- GaAl2PAs2 in Imm2, -2% biaxial strain in the (100) plane: DFT (PBEsol) computed band gap 1.07 eV
- Al7P3As3Sb in R3m, using the Ga7P3As3Sb cell parameters: GW (G0W0 from r2SCAN) computed band gap 0.99 eV
- K2Na2US4 in C2/m: hybrid DFT (HSE06) computed band gap 2.87 eV
- Ba2ZrOSe3 in Immm: r2SCAN+rVV10 computed band gap 1.22 eV